r2SCAN+rVV10 run on monoclinic S4 Si1 Sr2 (space group P2_1/m) finished: atomic volume = 24.1 A^3/atom
r2SCAN run on tetragonal Ag6 Ca1 Ge2 (space group P4/mmm) finished: absorption cross section per unit volume of a small sphere in water from 400 to 700 nm = 21 μm²/μm³, absorption cross section per unit volume of a small sphere in water from 700 to 1350 nm = 6.3 μm²/μm³
r2SCAN+rVV10 run on monoclinic Ba3 Ge2 N2 (space group P2_1/m) finished: partial DOS of Ba 5d states at EF per eV and Ba atom = 0.17, partial DOS of Ge 4s states at EF per eV and Ge atom = 0.009, partial DOS of Ge 4p states at EF per eV and Ge atom = 0.27, partial DOS of N 2p states at EF per eV and N atom = 0.11
r2SCAN+rVV10 with HSE06 band edges run on vertical W0.5Mo0.5S2/platinum disulfide heterostructure of monolayers finished: conduction band offset of W0.5Mo0.5S2 with respect to PtS2 = 0.263 eV
r2SCAN run on cubic Be13 Th1 (space group Fm-3c) finished: partial DOS of Th 6d states at EF per eV and Th atom = 0.51, partial DOS of Th 5f states at EF per eV and Th atom = 0.14
HSE06 run on hexagonal La4 Mn1 O1 S6 (space group P6_3mc), (11-20) face, terminated by S over LaS and La2MnOS2, from the bulk band edges finished: surface ionization potential (IP) = 6.64 eV
r2SCAN+U run on monoclinic La2 Mg1 Mn1 O6 (space group C2/m) finished: atomic volume = 11.7 A^3/atom
HSE06 run on cubic AgTaO3, on the lattice of KTaO3 (remark: doubtful) finished: effective mass of electrons = 0.37 mₑ
r2SCAN+rVV10 with HSE06 band edges run on tetragonal AgLaOS (001) with a cubic ruthenium disulfide (100) overlayer finished: valence band offset of RuS2 with respect to AgLaOS = -0.948 eV, conduction band offset of RuS2 with respect to AgLaOS = -1.59 eV
r2SCAN run on Sr2Pd3P3 (space group Immm) finished: partial DOS of Sr 4d states at EF per eV and Sr atom = 0.16, partial DOS of Pd 4d states at EF per eV and Pd atom = 0.23, partial DOS of P 3p states at EF per eV and P atom = 0.28
r2SCAN run on monoclinic Li1 Mg1 Mo1 N4 Y1 (space group Pc) finished: incompressibility = 89 GPa
r2SCAN+rVV10 run on tetragonal Cs4 Ge1 S4 (space group P4_2/nmc) finished: hole effective mass in the ab plane = 3.0 mₑ, c-axis hole mass mh,c = 2.0 mₑ
r2SCAN run on cubic Ba2 O6 Os1 Pr1 (space group Fm-3m) finished: absolute local spin moment on Os with SOC included and 4f moments omitted = 1.31 μ_B
GAM run on orthorhombic ordered Ba2Sb0.25As0.75 (space group Amm2) finished: density of states within about 0.4 eV of the Fermi energy = 0.631 states/eV per atom
r2SCAN+U run on orthorhombic Co1 Ge1 Mg1 O4 (space group Imma) finished: antiferromagnetic transition temperature = 13 K, T_ord (mean field) = 21 K, Curie–Weiss temperature = -38 K, width of the magnon spectrum = 4.7 meV, maximum spin wave speed c_max = 2.4 km s⁻¹, min. magnon speed = 1.2 km s⁻¹
r2SCAN run on tetragonal Fe1 Ni14 W1 (space group P4/mmm) finished: Vzz at the W nucleus = -2.23 ×10²¹ V/m², EFG asymmetry parameter η at the W site = 0.00, Vzz at the Fe nucleus = -0.77 ×10²¹ V/m², EFG asymmetry parameter η at the Fe site = 0.00
r2SCAN run on monoclinic Li1 O5 Pa1 V1 (space group C2/c) finished: formation energy per atom = -3.04 eV/atom
r2SCAN run on Ga1 N1, complex formed by substitutional Al on the Ga site and substitutional Sn on the Ga site finished: lowest energy found at a separation of 4.5 Å relative to the nearest-neighbor pair (charge state +1) = 0.00 eV
r2SCAN run on Ba2Pt3O8 (space group C2/m) finished: G-modulus = 33.1 GPa, E = 90.7 GPa, Poisson ratio = 0.37, ρ_calc = 8.22 g/cm^3, B = 114 GPa, universal elastic anisotropy index = 1.3
r2SCAN+rVV10 run on monoclinic H2 O5 Si2 (space group C2) finished: energy above the convex hull = 33 meV per atom, cohesive energy (E_coh) = 5.53 eV/atom, ρ_calc = 2.10 g/cm^3 [observed: H2 O5 Si2 (monoclinic, P2/c): density = 2060 kg/m³]
r2SCAN run on tetragonal Ba2 Ga1 In4 Sn3 (space group P-4m2) finished: R at λ = 450 nm = 62 %, R at λ = 550 nm = 61 %, R at λ = 633 nm = 58 %, R at λ = 650 nm = 58 %
r2SCAN run on monoclinic Al2 Ba3 Ge2 (space group C2/m) finished: unscreened plasma energy of the conduction electrons = 2.17 eV, smallest eigenvalue of the unscreened plasma frequency tensor = 1.49 eV, lowest volume plasmon energy Ep = 10.52 eV, αs (opaque sample) = 58 %, VLT (10 nm film) = 33 %, hyperbolic bandwidth = 0.00 eV
PBEsol run on tetragonal Fe1 La1 Mn1 Si2 (space group I-4m2) finished: lowest optical phonon frequency at Γ (imaginary shown as negative) = 157.1 cm⁻¹
HSE06 run on orthorhombic C1 N3 V2 Zr2 (space group Cmmm) finished: lowest optical phonon frequency at Γ (imaginary shown as negative) = 107.3 cm⁻¹
r2SCAN + SOC run on AgHgVO4 (space group C2) finished: ratio of electrical conductivity to relaxation time along the highest-conductivity axis at 900 K without doping = 0.00071 ×10¹⁸ per Ω m s, σ2/τ (undoped, 900 K) = 0.00024 ×10¹⁸ per Ω m s, σ/τ (no doping, third principal direction, T = 900 K) = 0.00010 ×10¹⁸ per Ω m s
r2SCAN+U run on orthopyroxene-type CoSiO3 finished: minimum Si–O interatomic distance = 1.60 angstrom, minimum Co–O interatomic distance = 2.00 angstrom
r2SCAN run on SrLaAl2Si2 (space group P-3m1) finished: atomic volume = 24.0 A^3/atom
r2SCAN shifted to the HSE06 gap run on trigonal La1 Np1 O2 S1 (space group P3m1) finished: calculated optical absorption onset relative to Eg = 0.03 eV, energy at which direct absorption first reaches 10 per micrometre = 2.19 eV, direct-transition absorption coefficient α(589 nm) = 6.3 per μm, maximum theoretical PV efficiency for a 0.5-micrometer-thick absorber (direct absorption only) = 25.6 %
r2SCAN run on orthorhombic Ge1 Ir1 Zr1 (space group Pnma) finished: G-modulus = 97.3 GPa, E = 251 GPa, Poisson ratio = 0.29, ρ_calc = 11.7 g/cm^3, B = 199 GPa, universal elastic anisotropy index = 0.07
r2SCAN run on orthorhombic O2 Sr1 Zn1 (space group Pna2_1) finished: maximum squared thickness-shear coupling factor = 44.7 %, largest effective transverse piezoelectric coefficient of a clamped film = 1.94 C/m2, energy-harvesting figure of merit FOM_max = 34.7 GPa
r2SCAN run on NbCuSe2 (space group P63mc), (11-20) surface, 8.8 Å film finished: surface energy = 1.00 J/m2
r2SCAN+rVV10 run on orthorhombic Ir1 La1 Sb2 (space group Cmmm) finished: DOS at the Fermi level = 0.12 per eV per atom